Computed values

MAX-phase chromium aluminum carbide by DFT-LDA → magnetic moment per formula unit 0.00 μB
WCoIr in Imma, No. 74 by GGA-PBEsol (remark: another spin order may be lower) → magnetic moment per formula unit 0.98 μB
Ta5Nb3C4 in Pm, No. 6 by r2SCAN meta-GGA → magnetic moment per formula unit 0.00 μB
W5N6 in P63/mcm, No. 193 by r2SCAN+rVV10 → magnetic moment per formula unit 0.00 μB
Ba3NbO6 in P1, No. 1 by r2SCAN+rVV10 (remark: the magnetic order is undecided) → magnetic moment per formula unit 1.0 μB
CaMnCl6 in R-3 by HSE06 hybrid DFT (remark: another spin order may be lower) → magnetic moment per formula unit 3.00 μB
La7Ta3W4O30 in P-1 by r2SCAN+rVV10 → magnetic moment per formula unit 0.00 μB
ScFeSb in P63mc, No. 186 by WC (remark: another spin order may be lower) → magnetic moment per formula unit 1.40 μB
cubic perovskite AgNiF3 in Pm-3m, No. 221 by r2SCAN0 → magnetic moment per formula unit 0.00 μB
ThGe in Pnma, No. 62 by r2SCAN meta-GGA → magnetic moment per formula unit 0.00 μB
NiCO3 in R-3c by SCAN (remark: not the ground state) → magnetic moment per formula unit 2.0 μB
LiAsSe2 in Cc, No. 9 by r2SCAN+rVV10 → magnetic moment per formula unit 0.00 μB
HgZnO2 in R-3m, No. 166 by r2SCAN meta-GGA → magnetic moment per formula unit 0.00 μB
Mn2FePd6 in Fmmm, No. 69 by GGA-PBEsol (remark: not the ground state) → magnetic moment per formula unit 12.47 μB
BiV3O9 in C2/m by r2SCAN meta-GGA → magnetic moment per formula unit 0.00 μB
Ag3Zn2Ga in P21/m by r2SCAN meta-GGA → magnetic moment per formula unit 0.00 μB